First-principles data

formula & space group & method & density of states within about 0.2 eV of the Fermi energy [states/eV per atom] & near-E$_{F}$ spin polarization [%] & largest atomic spin magnetic moment [Bohr magnetons] \\
\hline
CaRhCoP2 & I-4m2 & r2SCAN & 0.449 & 24.93 & 1.092 \\